Calculated properties

Co2 Fe3 Nb1 O24 P6 (R3, no. 146) by r2SCAN+U => magnetic moment per formula unit 1.00 μB
Ni2 Si2 Ti1 (P4/mbm, no. 127) by SOGGA11 => magnetic moment per formula unit 0.00 μB